{"formula": "monoclinic PtCu2Y2Sr2BaO10", "sg": "Cm, No. 8", "xc": "r²SCAN", "electron effective mass along [010] [mₑ]": 4.8, "conduction-band effective mass along a [mₑ]": 21}
{"formula": "triclinic C5H11Cl2O3V", "sg": "P-1, No. 2", "xc": "r²SCAN+rVV10", "electron effective mass at 3° from [011] [mₑ]": 4.2, "electron effective mass at 12° from [01−1] [mₑ]": 44}